First-principles data

## C12H16N2O4S (C2, #5)
r2SCAN+rVV10 results
hole mass (at 10° from [10−1]): 14 m_e
hole mass (at 24° from the normal to the ab plane): 24 m_e
hole mass (along b): 37 m_e

## Ac2NTeF (I-4m2, #119)
r2SCAN+rVV10 results
hole mass (in the ab plane): 0.85 m_e

## Cs2SeBr2Cl4 (I4/mmm, #139)
r2SCAN+rVV10 results
hole mass (in the ab plane): 2.8 m_e
hole mass (along c): 0.99 m_e

## MgV4S8 (P-1, #2)
r2SCAN results
hole mass (at 17° from the normal to the bc plane): 0.76 m_e
hole mass (at 25° from the normal to the ac plane): 2.1 m_e
hole mass (at 19° from c): 3.2 m_e

## MnTi2O5 (Cmcm, #63)
r2SCAN+U results
hole mass (along b): 16 m_e

## Ag2SeF6 (P42/mnm)
r2SCAN results
hole mass (in the ab plane): 1.8 m_e
hole mass (along c): 38 m_e

## Ag2Cr2SbS6 (C2/m)
r2SCAN results
hole mass (along b): 1.1 m_e
hole mass (along a): 1.4 m_e

## Ca2H3B5O11 (C2)
r2SCAN results
hole mass (along b): 2.4 m_e
hole mass (at 16° from c): 4.1 m_e
hole mass (at 16° from the normal to the bc plane): 7.3 m_e

## Rb2GeBr2F4 (I4/mmm, #139)
r2SCAN+rVV10 results
hole mass (in the ab plane): 7.5 m_e
hole mass (along c): 3.5 m_e

## Ac(OH)3 (P63/m, #176)
r2SCAN results
hole mass (in the ab plane): 2.5 m_e
hole mass (along c): 0.67 m_e

## Cs3KCl4 (Cmmm)
r2SCAN+rVV10 results
hole mass (along a): 1.9 m_e
hole mass (along c): 2.0 m_e
hole mass (along b): 3.3 m_e

## TlCu2ZrCl8 (P-1, #2)
r2SCAN+rVV10 results
hole mass (along a): 2.5 m_e
hole mass (at 9° from c): 24 m_e

## KRuIrO6 (P312)
r2SCAN results
hole mass (in the ab plane): 0.66 m_e
hole mass (along c): 11 m_e

## LiMgRhO4 (Imma)
r2SCAN results
hole mass (along b): 0.82 m_e
hole mass (along a): 3.0 m_e

## Ba5Tm8Zn4O21 (I4/m, #87)
r2SCAN results
hole mass (in the ab plane): 6.0 m_e
hole mass (along c): 0.58 m_e

## SrBi(BF4)F6 (P21/c, #14)
r2SCAN results
hole mass (along c): 31 m_e